DFT results

Within r²SCAN+rVV10, BiAsS3 (P21/c, no. 14) is found to have a volume of the unit cell (20 atoms) of 485.6 Å³.

ordered Ge0.5Si0.5O2 (F-43m, no. 216) was studied in DFT-r2SCAN, where its volume of the unit cell (24 atoms) equals 455.5 Å³.

cadmium germanium phosphide chalcopyrite was studied in DFT-HSE06, where its conventional cell volume (Z = 4) equals 359.9 Å³.

Within MACE-MPA-0 (machine-learned potential), MoAg (Pm-3m, no. 221) is found to have a cell volume of 34.19 Å³ and a number of atoms in the cell of 2.

NaErP2S6 (P-1, no. 2) was studied in r²SCAN+rVV10, where its unit cell volume equals 435.2 Å³ and its number of atoms in the cell equals 20.

UHg2 (P6/mmm) was studied in DFT (LDA), where its cell volume (3 atoms) equals 63.49 Å³.

BaPtAl2 (Cmcm, no. 63) was studied in DFT-PBEsol, where its conventional cell volume (Z = 4) equals 378.6 Å³ and its volume per atom equals 23.66 Å³.

BeMgGe2As4 (I-42m, no. 121) was studied in DFT-PBEsol, where its volume of the conventional unit cell equals 350.7 Å³ and its number of atoms in the cell equals 16.

Within DFT-r2SCAN, Sc3CSF (P21/m, no. 11) is found to have a volume of the unit cell of 185.9 Å³ and a number of formula units Z of 2.

Within MACE-MPA-0 (machine-learned potential), Zr4Ta4AgAu3 (I4mm, no. 107) is found to have a cell volume (Z = 2) of 465.8 Å³ and a volume per atom of 19.41 Å³.

Zr4ZnAlC2 (P-6m2, no. 187) was studied in PET-OMat-S (machine-learned potential), where its cell volume equals 138.4 Å³, its number of formula units Z equals 1 and its volume per atom equals 17.30 Å³.

Within AM05, ZrGaSi (P-6m2, no. 187) is found to have a unit-cell volume (3 atoms) of 50.44 Å³ and a volume per atom of 16.81 Å³.

NiZnN2Cl2 (Amm2, no. 38) was studied in rev-vdW-DF2, where its unit cell volume (12 atoms) equals 182.3 Å³.

Within DFT-PBEsol, tantalum phosphide (P-6m2, no. 187) is found to have a conventional cell volume (Z = 1) of 31.07 Å³ and a volume per atom of 15.53 Å³.

Ta6NbIr (Cmmm) was studied in DFT-r2SCAN, where its conventional cell volume equals 277.3 Å³ and its number of atoms in the cell equals 16.

Within r²SCAN+rVV10, K3Pb2US6 (C2/m) is found to have a unit cell volume of 654.5 Å³ and a number of atoms in the cell of 24.

Within DFT-PBE, ZrHO (F-43m, no. 216) is found to have a volume of the conventional unit cell (12 atoms) of 126.7 Å³ and a volume per atom of 10.56 Å³.

Within DFT-PBE, Hf3SiO8 (Cmmm, no. 65) is found to have a unit cell volume of 271.0 Å³ and a number of atoms in the cell of 24.

Within r²SCAN+rVV10, KInBr4 (Pnna) is found to have a unit cell volume (Z = 4) of 828.0 Å³.

MnCd3Se4 (P-42m, no. 111) was studied in DFT-HSE06, where its unit cell volume (8 atoms) equals 225.7 Å³ and its volume per atom equals 28.21 Å³.

Li4NbS2Cl3 (R-3m, no. 166) was studied in r²SCAN+rVV10, where its volume of the unit cell (hexagonal axes) equals 945.0 Å³, its number of atoms in the cell equals 60 and its volume per atom equals 15.75 Å³.

Within DFT-PBE, Cs4Ni3Cr3S8 (Cmm2) is found to have a volume of the conventional unit cell (36 atoms) of 960.5 Å³.

MgZr5 (Cmmm) was studied in DFT-r2SCAN, where its cell volume equals 274.7 Å³ and its number of atoms in the cell equals 12.

MoIr (Amm2) was studied in DFT-PBEsol, where its volume of the unit cell equals 233.9 Å³ and its number of formula units Z equals 8.

Within DFT-r2SCAN, SrCaMg3Ga (R3m, no. 160) is found to have a unit cell volume (hexagonal axes) of 488.5 Å³ and a number of atoms in the cell of 18.

Within DFT-r2SCAN, BeNb3O6 (Cmc21, no. 36) is found to have a volume of the conventional unit cell of 446.4 Å³ and a number of formula units Z of 4.

HfW6O12 (R-3) was studied in DFT-r2SCAN, where its volume of the conventional unit cell (hexagonal axes) equals 707.9 Å³, its number of formula units Z equals 3 and its volume per atom equals 12.42 Å³.

Within DFT-PBEsol, Y2SiCrO8 (I-4, no. 82) is found to have a conventional cell volume of 268.2 Å³ and a number of formula units Z of 2.

Sr2YTaO6 (P21/c) was studied in B3LYP, where its unit cell volume equals 287.8 Å³ and its number of formula units Z equals 2.

Within DFT-PBEsol, Ge2SiN4 (Cc, no. 9) is found to have a conventional cell volume of 303.4 Å³ and a number of formula units Z of 4.

SrZn3Al2 (Pnma, no. 62) was studied in DFT-r2SCAN, where its volume of the conventional unit cell equals 470.6 Å³ and its number of formula units Z equals 4.

Within PET-OMat-S (machine-learned potential), Rb2MoOCl5 (I4mm) is found to have a unit cell volume (Z = 2) of 535.2 Å³.